Computed values

monoclinic GaB26As27 (C2) by r2SCAN → magnetic moment 0.00 μB/formula unit
monoclinic LaVRe2Si (C2/m) by PBE → total magnetization 0.00 μB per formula unit
K3NaPt2C4 (P63mc) by r2SCAN → total magnetization 0.00 μB per formula unit
monoclinic Zn2SnSiN4 (Pc) by r2SCAN → net moment per formula unit 0.00 μB
orthorhombic MgFeAl4 (Pmma) by r2SCAN → net moment 1.0 μB/formula unit
CoAg3Ti3Al (C222) by r2SCAN (remark: another spin order may be lower) → magnetic moment 3.34 μB per formula unit
Ho3BiS6 (Ia-3) by r2SCAN (remark: 4f moments left out) → total magnetization 0.00 μB per formula unit
trigonal MnPd2F6 (P-31m) by PBE0 → total spin moment 1.00 μB per formula unit
cubic PuSb (Fm-3m) by PBEsol+SOC (remark: other calculations of this phase find no net moment) → total magnetization 4.66 μB per formula unit
tetragonal Co2B (I4/mcm) by SOGGA11 → total spin moment per formula unit 1.97 μB
orthorhombic ZnFeF4 (Cmmm) by r²SCAN+U → net magnetic moment per f.u. 0.00 μB
cubic Ca3Fe2Si3O12 (Ia-3d) by BLYP (remark: in its own antiferromagnetic order) → magnetic moment 0.00 μB per formula unit